Calculated properties

compound & space group & functional & temperature coefficient of resistivity at room temperature [% per K] & 77 K resistivity [micro-ohm cm] & 8 nm wire resistivity at room temperature along the best of three axes [micro-ohm cm] & current-weighted MFP at room temperature [nm] & Drude lifetime τD at room temperature [fs] & carrier thermal conductivity at room temperature according to the Wiedemann–Franz law [W/(m K)] \\
\hline
Al5Pt2Ba & Immm, No. 71 & DFT (r2SCAN) & 0.35 & 5.4 & 33 & 8.3 & 7.8 & 26 \\
TaTiC2 & R-3m, No. 166 & DFT (r2SCAN) & 0.46 & 1.4 & 29 & 6.4 & 7.9 & 48 \\
tungsten digermanide (WGe2) & Pnma, No. 62 & PBEsol+SOC & 0.38 & 6.0 & 87 & 15 & 44 & 16 \\
Pd7ScSr2P3 & I-4m2, No. 119 & DFT (r2SCAN) & 0.37 & 6.3 & 36 & 6.7 & 13 & 19 \\
YCd3 & Cmcm & DFT (r2SCAN) & 0.34 & 4.0 & 26 & 9.0 & 12 & 38 \\
Zn17Y2 & R-3m, No. 166 & DFT (r2SCAN) & 0.35 & 2.9 & 37 & 12 & 15 & 44 \\
Al2Pt5Y & I4/mmm, No. 139 & PBEsol+SOC & 0.35 & 2.4 & 39 & 21 & 27 & 57 \\
VYB4 & Pbam, No. 55 & DFT-PBEsol & 0.50 & 2.1 & 58 & 12 & 39 & 18 \\
CuAl2-type NiZr2 & - & DFT (r2SCAN) & 0.35 & 16 & 92 & 2.1 & 5.9 & 8.3 \\
GaPdY & Pnma, No. 62 & DFT (r2SCAN) & 0.35 & 8.7 & 49 & 4.0 & 7.7 & 17 \\
CrB-type vanadium monoboride & - & DFT (r2SCAN) & 0.49 & 0.36 & 22 & 15 & 28 & 73 \\
Al2GaC & P63/mmc, No. 194 & DFT (r2SCAN) & 0.36 & 3.6 & 25 & 9.7 & 8.2 & 39 \\